Computed values

| Crystal | Space group | System | Method | Remark | Result |
|---|---|---|---|---|---|
| LaYCo2 (010) | Amm2 | 4.0 Å film | r²SCAN | - | spin polarization ratio near the Fermi energy 45.83 %; largest atomic spin magnetic moment 1.801 μ_B |
| Y3CoZn2 | P4/mmm | - | AM05 | - | spin polarization ratio near the Fermi energy -11.46 %; largest atomic spin magnetic moment 0.584 μ_B |
| NaAu3MnTe4 | P-43m | on the lattice of NaAu3TiTe4 | HSE06 | - | spin polarization ratio near the Fermi energy 42.49 %; largest atomic spin magnetic moment 4.255 μ_B |
| Sr3Cr2O8 | R-3m | - | r²SCAN | - | spin polarization ratio near the Fermi energy 100 %; largest atomic spin magnetic moment 1.002 μ_B |
| TiRuCoGe | F-43m | neutral Ge-on-Co antisite defect (Ge_Co), 32-atom cell | BEEF-vdW | doubtful: the cells may be in different spin or electronic states, so their differences needn't come from the stated change | spin polarization ratio near the Fermi energy 41.49 %; total magnetic moment per cell 7.001 μ_B |
| Fe4CoPt2Ni | P4mm | (110) surface, 9.4 Å film | GGA-PBEsol | doubtful | spin polarization ratio near the Fermi energy -56.59 % |
| NbMoSe2Te2 | P3m1 | - | rVV10 | - | spin polarization ratio near the Fermi energy -10.86 %; largest atomic spin magnetic moment 0.384 μ_B |
| Ti2Cu3Ga | P4/mmm | on the lattice of Ti2Ru3Ga | revTPSS | - | spin polarization ratio near the Fermi energy 9.33 %; largest atomic spin magnetic moment 0.463 μ_B |